Calculated properties

| compound | symmetry | functional | result |
|---|---|---|---|
| BaCaTi2O6 | No. 123 | PBE | unit-cell volume 123.8 Å³; number of atoms in the cell 10 |
| TaNbSn4 | No. 97 | PET-OMat-S (machine-learned potential) | unit-cell volume 274.9 Å³; number of formula units Z 2 |
| C7H7BrN2S | No. 2 | rVV10 | unit-cell volume 417.6 Å³; number of atoms in the cell 36 |
| ordered Zn0.5Cd0.5Te | No. 160 | PBE | unit-cell volume (hexagonal axes) 787.9 Å³; number of atoms in the cell 24 |
| PdIn2 | No. 140 | HSE12 | unit-cell volume (Z = 4) 246.7 Å³ |
| Ba3TiO5 | No. 130 | r²SCAN | unit-cell volume (36 atoms) 643.7 Å³ |
| LiAmS2 | No. 166 | r²SCAN | unit-cell volume (hexagonal axes) 255.5 Å³; number of formula units Z 3 |
| BaSrTi2O6 | No. 123 | rigid-ion Morse (force field) | unit-cell volume (10 atoms) 124.5 Å³; volume per atom 12.45 Å³ |